## HgPb2Sb2 in R-3m, wavelength: 633, thickness: 10
r2SCAN meta-GGA results
yellowness (b*): -4
chroma √(a*² + b*²): 5
total solar absorptance of a smooth, flat surface: 19 %
luminous transmittance in daylight (10 nm film): 19 %
hyperbolic window width ΔE: 0.00 eV
reflectivity difference ΔR between polarisations at λ = 633 nm: 14 points